DFT results

Compound	Symmetry	Theory	Optical reflectivity R at 450 nm [%]	Optical reflectivity R at 550 nm [%]	Optical reflectivity R at 633 nm [%]	Optical reflectivity R at 650 nm [%]
La6GeP2Te3	C2/m	r²SCAN+rVV10	32	28	23	23
Sc4RhAu3	Pmmm	DFT-r2SCAN	28	33	49	52
NbMn₂B₄	Immm	DFT-r2SCAN	49	53	56	56
W4Rh5Zn	P4/mmm	DFT-r2SCAN	60	62	62	62